First-principles data

At the DFT-HSE06 level, Nb8O14Pb (space group Pbam, orthorhombic) shows a calculated band gap of 0.85 eV.
At the r2SCAN+rVV10 level, CrGa2S4 (space group P-1, triclinic) (remark: without LO-TO splitting) shows a highest zone-center phonon frequency of 415 cm⁻¹.
According to r2SCANh, AsBiCoO5 (space group P-1, triclinic) has a formation energy of -1.44 eV per atom.
According to DFT-r2SCAN, NS3Tb3 (space group Pnma, orthorhombic) has a field gradient Vzz (N) of 1.10 ×10²¹ V/m², a field gradient's asymmetry (N) of 0.78, a quadrupole coupling size (N) of 0.544 MHz and a highest NQR line (N) of 0.514 MHz.
According to DFT-r2SCAN, Sr2Si5N8 (space group Pmn21) has a calculated band gap of 3.73 eV. When it is measured, the optical gap is 4.4 eV (approximate, reflection spectrum).
According to r2SCAN with HSE06 band edges, hydrogen at an interstitial site in Bi4Hf3Ni4 (space group I-42m, tetragonal) (at the chemical potential limit most favorable to the defect) has a formation energy with Fermi level in mid gap of 1.12 eV.
At the r2SCAN with HSE06 band edges level, O on As's site in BeSiAsP (space group Cc) (in the growth that favours it most) shows a formation energy with Fermi level in mid gap of 3.24 eV.
At the DFT-r2SCAN level, Ti on amorphous HfSiO4 (remark: a learned potential made the glass) shows a work function of the parted electrode of 3.51 eV and a unrelaxed work of separation of 3.52 J/m².